First-principles data

Q: What does r²SCAN with the coupling to phonons give for rock salt titanium nitride (space group Fm-3m)?
A: The linear specific heat coefficient at the r2SCAN level is 3.36 mJ/(mol K²).
As measured, TiN (Fm-3m) has a Sommerfeld coefficient of 3.3 mJ/(mol K²) (B1, low-temperature specific heat).

Task: estimate the DFT-r2SCAN result for the niobium copper gallium carbide Nb4CuGaC2 (space group P-6m2).
Answer: energy above the convex hull 107 meV per atom, cohesion energy 6.40 eV per atom, DOS(EF) 0.42 per eV per atom, bare Sommerfeld coefficient 7.92 mJ/(mol K²) and density 7.74 g/cm^3

Q: What does PBEsol+DMFT give for intermetallic CoNi4 (space group I4/m)?
A: The electronic specific-heat coefficient γ is 136.80 mJ/(mol K²).

Q: What does DFT-r2SCAN give for intermetallic Rh2IrAu (space group P4/mmm)?
A: The energy above the convex hull is 72 meV per atom, the cohesion energy is 5.30 eV per atom, the DOS(EF) is 0.84 per eV per atom, the bare Sommerfeld coefficient is 7.92 mJ/(mol K²), the density is 16.72 g/cm^3 and the formation enthalpy with spin-orbit coupling is 0.033 eV per atom.

Task: estimate the DFT-r2SCAN result for intermetallic HfZrNi (space group Fddd).
Answer: energy above the convex hull 24 meV per atom, cohesion energy 5.88 eV per atom, DOS(EF) 1.00 per eV per atom, bare Sommerfeld coefficient 7.08 mJ/(mol K²), density 10.11 g/cm^3 and formation enthalpy with spin-orbit coupling -0.315 eV per atom

Task: estimate the PET-OMAD-S (machine-learned potential) result for the strontium calcium selenide SrCa2Se3 (space group P-3m1).
Answer: lowest optical phonon frequency at Γ (imaginary shown as negative) 84.97 cm^-1, mean linear expansion coefficient α at 300 K 16.06 ×10⁻⁶ K⁻¹, CTE perpendicular to c at 300 K 16.03 ×10⁻⁶ K⁻¹, αc at 300 K 16.11 ×10⁻⁶ K⁻¹, Grüneisen γ(300 K) 1.547 and isobaric heat capacity Cp at T = 300 K 147.18 J/(mol K)

Q: What does r²SCAN, harmonic give for Sr2AlSiO6 (space group Fm-3m)?
A: The r2SCAN ratio of the top to the bottom of the first phonon gap (1 if gapless) is 1.26, the zero-point vibrational energy (ZPVE) from the r2SCAN meta-GGA is 70.0 meV per atom and the S_vib(298 K, r2SCAN) is 164 J/(mol K).

Task: estimate the PBEsol+DMFT result for ZrNiCuSi2 (space group I-4m2).
Answer: electronic specific-heat coefficient γ 3.285 mJ/(mol K²)

Q: What does DFT-r2SCAN give for BaSrZrNbO6 (space group F-43m)?
A: The energy above the convex hull is 42 meV per atom, the cohesion energy is 6.61 eV per atom, the DOS(EF) is 0.22 per eV per atom, the bare Sommerfeld coefficient is 5.2 mJ/(mol K²) and the density is 5.99 g/cm^3.

Q: What does DFT-r2SCAN give for the potassium neodymium iridium oxide K2Nd2IrO7 (space group R-3c)?
A: The heat capacity at constant volume (50 K) is 58 J/(mol K), the heat capacity at constant volume (100 K) is 127 J/(mol K), the heat capacity at constant volume (200 K) is 208 J/(mol K), the heat capacity at constant volume (298 K) is 246 J/(mol K), the heat capacity at constant volume (600 K) is 283 J/(mol K) and the heat capacity at constant volume (1000 K) is 293 J/(mol K).

Q: What does a learned potential, harmonic, on a structure that the potential relaxed and DFT didn't give for Rh4GeSb3 (space group Pm)?
A: The MLIP ratio of the top to the bottom of the first phonon gap (1 if gapless) is 1, the zero-point energy from a machine-learned potential is 29.8 meV per atom and the harmonic lattice entropy at 298 K from ML force field phonons is 270.4 J/(mol K).

Q: What does PBEsol+DMFT give for the nickel palladium silicide Ni2PdSi2 (space group P4/mbm)?
A: The electronic specific-heat coefficient γ is 2.045 mJ/(mol K²).